Formula & Symmetry & System & Method & Result \\
\hline
Ti$_{3}$MoCuNi & I4/mmm & +2% equibiaxial strain in (110) & r2SCAN meta-GGA & frequency of the lowest Γ-point optical mode (negative values denote imaginary frequencies) -58.55 cm^-1 \\
BaCd2P2 & P-3m1 & - & r2SCAN+rVV10 & mass-specific isochoric heat capacity at 298 K 0.278 J/(g K) \\
Na$_{3}$Tl$_{5}$ & I4/mmm & - & r2SCAN meta-GGA & bare conduction-electron plasma energy E$_{p}$ 6.34 eV; lowest principal unscreened plasma frequency 4.95 eV; lowest volume plasmon energy E$_{p}$ 9.56 eV; localised surface plasmon Q factor (−ε$_{1}$/ε$_{2}$) for 633 nm light 3.0; solar absorptance of an opaque sample 14 %; fraction of daylight transmitted by a 10-nm-thick film 41 % \\
Pd5Zn6 & Immm & - & r2SCAN meta-GGA & perceptual lightness L* 82; redness (a*) 4; CIELAB b* (+ yellow, − blue) 9; C* value in CIELAB color space 9 \\